Computed values

Compound & Symmetry & Method & Remark & Total spin moment [μB/formula unit] \\
\hline
monoclinic Co$_{2}$Mn$_{2}$O$_{3}$S & C2 & r2SCAN & - & 4.0 \\
monoclinic Zn$_{2}$MnPd$_{2}$O$_{8}$ & C2/m & r2SCAN & - & 0.00 \\
monoclinic Sr$_{2}$Cu$_{2}$ThSe$_{5}$ & C2/m & r2SCAN+rVV10 & - & 0.00 \\
Y7Al24CrO48 & C2 & r2SCAN & the magnetic order is undecided & 3.00 \\
cubic MgCr$_{3}$Se$_{4}$ & Pm$\bar{3}$m & r2SCAN & the magnetic order is undecided & 3.98 \\
orthorhombic TaCrN$_{2}$ & Pmm2 & RPBE & - & 0.41 \\
rhombohedral Ca$_{2}$Cd$_{2}$ZnO$_{5}$ & R$\bar{3}$m & r2SCAN & - & 0.00 \\
MnCr2TiS6 & R3 & r2SCAN & - & 1.0 \\
orthorhombic Tb$_{2}$Al$_{3}$Ge$_{4}$ & Cmce & r2SCAN & 4f moments left out & 0.00 \\
triclinic Cd$_{7}$SnSi$_{8}$As$_{4}$P$_{12}$ & P1 & r2SCANh & - & 0.00 \\
rhombohedral Ti$_{3}$CN & R3m & PW91 & - & 0.00 \\
orthorhombic LaCo$_{2}$NiB$_{2}$ & Cmmm & r2SCAN & - & 0.00 \\